Computed values

* Ba2AuIn (space group P4/mmm): r2SCAN meta-GGA Ba-5d N(EF) per eV per Ba atom 0.70, Au-5d N(EF) per eV per Au atom 0.035, In-5s N(EF) per eV per In atom 0.033, In-5p N(EF) per eV per In atom 0.83
* AgInBi (space group Immm): r2SCAN+rVV10 Ag-4d N(EF) per eV per Ag atom 0.063, In-5s N(EF) per eV per In atom 0.18, In-5p N(EF) per eV per In atom 0.25, Bi-6s N(EF) per eV per Bi atom 0.028, Bi-6p N(EF) per eV per Bi atom 0.62
* tetragonal intermetallic LaCu₃Zn (space group I4mm): r2SCAN meta-GGA La-5d N(EF) per eV per La atom 1.08, La-4f N(EF) per eV per La atom 0.094, Cu-3d N(EF) per eV per Cu atom 0.075, Zn-3d N(EF) per eV per Zn atom 0.007
* tetragonal intermetallic LaCoZn₂Ga (space group P4/mmm): r2SCAN meta-GGA La-5d N(EF) per eV per La atom 0.63, La-4f N(EF) per eV per La atom 0.050, Co-3d N(EF) per eV per Co atom 0.51, Zn-3d N(EF) per eV per Zn atom 0.009, Ga-4s N(EF) per eV per Ga atom 0.004, Ga-4p N(EF) per eV per Ga atom 0.20
* cubic intermetallic Ca₂MgIn (space group Fm3̄m): r2SCAN meta-GGA Ca-3d N(EF) per eV per Ca atom 0.44, In-5s N(EF) per eV per In atom 0.011, In-5p N(EF) per eV per In atom 0.54
* monoclinic intermetallic La₃MgRh (space group C2/m): r2SCAN meta-GGA La-5d N(EF) per eV per La atom 1.01, La-4f N(EF) per eV per La atom 0.10, Rh-4d N(EF) per eV per Rh atom 0.25
* Gd5Si3C (space group P63/mcm): r2SCAN meta-GGA Gd-5d N(EF) per eV per Gd atom 0.57, Gd-4f N(EF) per eV per Gd atom 0.038, Si-3p N(EF) per eV per Si atom 0.58, C-2p N(EF) per eV per C atom 0.52
* hexagonal intermetallic DyPdPb (space group P6̄2m): r2SCAN meta-GGA Dy-5d N(EF) per eV per Dy atom 0.35, Pd-4d N(EF) per eV per Pd atom 0.11, Pb-6s N(EF) per eV per Pb atom 0.032, Pb-6p N(EF) per eV per Pb atom 0.22